Simulation summary

With DFT (r2SCAN), we obtain for Zn4S3Se (Pmm2) a unit-cell volume of 162.4 Å³ and a number of atoms in the cell of 8. With PET-OMAD-S (machine-learned potential), we obtain for TlBiS2 (R-3m) a unit-cell volume (hexagonal axes, 12 atoms) of 312.6 Å³ and a volume per atom of 26.05 Å³.